r²SCAN gives Zr₄RhCu (space group I422) a unit cell volume (Z = 2) of 231.7 Å³.
SevenNet-l3i5 (machine-learned potential) gives MoNb9 (space group P4/mmm) a unit cell volume (10 atoms) of 180.7 Å³.
r²SCAN predicts that SrPb₂Se₃ (space group Immm) has a unit cell volume (Z = 2) of 360.6 Å³.
PET-OMat-S (machine-learned potential) gives NiRuSi4 (space group P4/mmm) a unit cell volume of 85.73 Å³ and a number of formula units Z of 1.